Simulation summary

compound & symmetry & system & method & remark & result \\
\hline
K$_2$Cu$_2$PdBr$_6$ & C2/m, #12 & - & r2SCAN+rVV10 & - & V/N 27.3 Å3/atom \\
tin gallium oxide glass (Sn$_{0.69}$Ga$_{0.31}$O$_{1.845}$) & - & - & r2SCAN+rVV10 & a learned potential made the glass; this method failed its lab check; its conductivities tend to be low & AF thermal conductivity at 100 K 0.447 W m⁻¹ K⁻¹; AF thermal conductivity at 150 K 0.602 W m⁻¹ K⁻¹; AF thermal conductivity at 200 K 0.710 W m⁻¹ K⁻¹; AF thermal conductivity at 250 K 0.787 W m⁻¹ K⁻¹; AF thermal conductivity at 400 K 0.908 W m⁻¹ K⁻¹; AF thermal conductivity at 500 K 0.945 W m⁻¹ K⁻¹ \\
Ba$_4$La$_4$AlTi$_7$O$_{21}$N$_3$ & P1, #1 & - & Meep, on r2SCAN with the gap of HSE06 & - & extinction ratio of the wire grid at 193 nm 47.5 dB; transmission of the wire grid at 193 nm 28 % \\
CaMgAgEu & F$\bar{4}$3m, #216 & - & PET-OMat-S (machine-learned potential) & not the ground state; without LO-TO splitting & highest-frequency Γ mode without LO–TO splitting 191 1/cm \\
CeFeBr$_6$ & P$\bar{3}$1m, #162 & - & r2SCAN+U+rVV10 & - & energy offset ΔE to the next same-spin valence band 0.00 eV \\
Hf$_4$N & Cmce, #64 & at 2.5 GPa & r2SCAN meta-GGA & - & electronic DOS in a window of about ±0.2 eV centered on the Fermi energy 0.474 states/eV per atom \\
V$_4$MoAl & P4/mmm, #123 & - & r2SCAN meta-GGA & - & electronic DOS in a window of about ±0.4 eV centered on the Fermi energy 0.915 states/eV per atom \\
K$_2$Na$_4$BiSb & P$\bar{6}$m2, #187 & - & r2SCAN+rVV10 & - & m$_h$ (∥ ab) 0.92 m_0; c-axis hole mass m$_h$,c 1.2 m_0 \\
TiNbIr$_2$ (001) & P4/mmm, #123 & terminated by Ir over Ti & r2SCAN meta-GGA & - & work function 4.65 eV \\
Ba$_2$PdCmO$_6$ & Fm$\bar{3}$m, #225 & - & r2SCAN meta-GGA & - & ω$_p$ 2.32 eV; v$_F$,rms 3.37 ×10⁵ m/s; electrical resistivity times electron MFP 33.9 ×10⁻¹⁶ Ω m²; current spin polarization 100 % \\
CaB$_2$F$_8$ & P$\bar{3}$m1, #164 & -0.8% biaxial strain in the (0001) plane & DFT-LDA & doubtful: it relaxed to a cell whose proportions differ from the given one's by over 8% & directional harmonic mean hole mass ⟨1/m$_h$*⟩⁻¹ 4.891 m_0; elastic strain energy 0.488 meV atom⁻¹; direction-averaged in-plane stress σ$_{ip}$ (positive for tension) -0.893 GPa \\
HfAlSi & Fdd2, #43 & - & DFT (PBEsol) & - & lowest ω$_{opt}$(Γ) (< 0 if imaginary) 93.55 1/cm \\